Simulation summary

Within r2SCAN, monoclinic Li₄Ta₄S₁₁ (space group C2/m, #12) is found to have a unit-cell volume (38 atoms) of 745.2 Å³.
monoclinic HfNbTi₂O₈ (space group P2, #3) was studied in PBEsol, where its cell volume (Z = 1) equals 148.6 Å³.
Within r2SCAN, monoclinic Y₆P₂SbAs₃ (space group Cm, #8) is found to have a cell volume V of 597.7 Å³, a number of formula units Z of 2 and a volume per atom of 24.90 Å³.
Ba3AuO (space group C2/m) was studied in r²SCAN+rVV10, where its unit-cell volume equals 709.0 Å³ and its number of formula units Z equals 4.
rhombohedral Cs₂UHfS₆ (space group R3̄m, #166) was studied in r²SCAN+rVV10, where its conventional cell volume (hexagonal axes) equals 1693 Å³ and its number of formula units Z equals 6.
Within PET-MAD-S 1.6+D3(BJ) (machine-learned potential), orthorhombic Zn₂Cd₃S₂Te₃ (space group Imm2, #44) is found to have a cell volume of 555.6 Å³, a number of formula units Z of 2 and a volume per atom of 27.78 Å³.
Within r²SCAN+rVV10, Ba2LaSe3 (space group P-3m1) is found to have a unit cell volume (Z = 1) of 196.9 Å³.
tetragonal RuIn₃ (space group P4₂/mnm, #136) was studied in PET-OMat-S+D3(BJ) (machine-learned potential), where its conventional cell volume equals 357.7 Å³ and its number of formula units Z equals 4.
Within PET-OMat-S (machine-learned potential), tetragonal NbMn₄P₂ (space group P4₂/mnm, #136) is found to have a volume of the unit cell (Z = 2) of 168.2 Å³.
rhombohedral Sr₃NiO₄ (space group R3̄c, #167) was studied in SOGGA, where its unit-cell volume (hexagonal axes, Z = 6) equals 723.4 Å³.
tetragonal Cd₃SnSe₂Te₂ (space group P4mm, #99) was studied in r2SCAN, where its unit cell volume (8 atoms) equals 213.9 Å³.
monoclinic NaAsS₂ (space group P2₁/c, #14) was studied in r²SCAN+rVV10, where its unit cell volume equals 366.2 Å³ and its number of formula units Z equals 4.